DFT results

At the r2SCAN level, Al1 Fe1 W1 in I4mm shows a number of electrons in occupied 5d states per W atom of 5.1, a mean energy of the filled tungsten 5d states measured from the Fermi level of -2.61 eV, a number of electrons in occupied 3d states per Fe atom of 6.9, a mean energy of the filled iron 3d states measured from the Fermi level of -2.11 eV, a number of electrons in occupied 3p states per Al atom of 2.4 and a mean energy of the filled aluminum 3p states measured from the Fermi level of -3.93 eV. According to r2SCAN, Al1 Co2 U2 in P4/mbm has a formation energy of -0.15 eV per atom. According to PBEsol+SOC, Co1 Fe1 Ga1 Ru1 in F-43m has a net magnetic moment μ of 1.08 μB/atom. At the r2SCAN+rVV10 level, Ba2 Se2 Te1 in I4/mmm shows an energy above hull (E_hull) of 30 meV per atom, an atomisation energy per atom of 4.36 eV per atom, a ρ of 5.46 g cm⁻³ and a heat of formation with spin-orbit effects included of -1.884 eV per atom.